DFT results

Crystal & Symmetry & Method & Compression modulus [GPa] \\
\hline
Sc$_{5}$O$_{6}$ & C2/m & r²SCAN & 176 \\
Nb$_{3}$CSb & Cmcm & r²SCAN & 172 \\
Ca$_{6}$AuZn & I4/mmm & r²SCAN & 26 \\
KNa$_{2}$P & Fm$\bar{3}$m & r²SCAN & 27 \\
HfIrZn2 & Pmmn & r²SCAN & 156 \\
GaV$_{3}$O$_{6}$F$_{2}$ & Pmm2 & r2SCAN+U & 177 \\
FeCo$_{2}$Ga$_{4}$ & I4/mmm & r²SCAN & 133 \\
Ag$_{2}$VO$_{2}$(AsO$_{4}$) & P$\bar{1}$ & r²SCAN & 63 \\
Sc$_{2}$Mg$_{2}$Ti & I4/mmm & r²SCAN & 53 \\
HgIn$_{6}$Te$_{4}$ & P$\bar{1}$ & r2SCAN+rVV10 & 36 \\
Na4Cr3UO14 & P-1 & r2SCAN+rVV10 & 29 \\
CsC$_{10}$ & Im$\bar{3}$ & r²SCAN & 30 \\
NiIrSbO$_{6}$ & P4$_{2}$nm & r2SCAN+U & 215 \\
MgZn$_{8}$ & I4/mmm & r²SCAN & 79 \\
YK2BiSeS3 & Pm & PBEsol & 42 \\
ordered Hf$_{0.5}$Ti$_{0.5}$Rh$_{3}$ & P4/mmm & PET-OMat-S (machine-learned potential) & 219 \\
NiBe2B & Pnma & r²SCAN & 191 \\
TlRuO$_{3}$ & Fd$\bar{3}$m & r²SCAN & 125 \\
Li$_{4}$Pr$_{3}$Ge$_{4}$ & Immm & r²SCAN & 60 \\
ZnNiOS & P6$_{3}$mc & r²SCAN & 114 \\
SrPt3In3 & Pmmn & r²SCAN & 103 \\
Mg$_{2}$LaS$_{3}$ & P$\bar{3}$m1 & HSE06 & 78 \\
LaMoN$_{3}$ & C2/c & r²SCAN & 91 \\
Co3Pd4 & C2/m & r²SCAN & 175 \\